1. NaBiAl2O6 (#146): r²SCAN unit-cell volume (hexagonal axes) 318.3 Å³, number of atoms in the cell 30